{"formula": "Al4InLi3Te8", "sg": "No. 81", "xc": "r²SCAN", "net moment [μB/formula unit]": 0.00}
{"formula": "1T-CCl2Gd2", "xc": "r2SCAN+SOC", "remark": "other calculations of this phase find no net moment", "net moment [μB/formula unit]": 13.95}
{"formula": "Pt2MnSi", "sg": "Pnma", "xc": "r²SCAN", "net moment [μB/formula unit]": 4.3}
{"formula": "AuNaSe", "sg": "No. 51", "xc": "r2SCAN+rVV10", "net moment [μB/formula unit]": 0.00}
{"formula": "CoSiZr", "sg": "No. 62", "xc": "r²SCAN", "net moment [μB/formula unit]": 0.8}
{"formula": "Fe4MnPSe4", "sg": "No. 13", "xc": "r²SCAN", "net moment [μB/formula unit]": 0.00}
{"formula": "Tb3InSe6", "sg": "Pnnm", "xc": "r²SCAN", "remark": "4f moments left out", "net moment [μB/formula unit]": 0.00}
{"formula": "Cu2GdI5", "sg": "No. 5", "xc": "r²SCAN", "net moment [μB/formula unit]": 7.00}
{"formula": "CoCu2O7Ra2Y", "sg": "No. 47", "xc": "r2SCAN+U", "net moment [μB/formula unit]": 0.00}
{"formula": "AlHoO3 perovskite", "xc": "r2SCAN+U", "remark": "4f moments left out", "net moment [μB/formula unit]": 0.00}
{"formula": "Cs2MgMnF6", "sg": "P4/mmm", "xc": "rSCAN", "remark": "other calculations of this phase find no net moment", "net moment [μB/formula unit]": 5.0}
{"formula": "B2 PtSc", "sg": "No. 221", "xc": "r²SCAN", "net moment [μB/formula unit]": 0.00}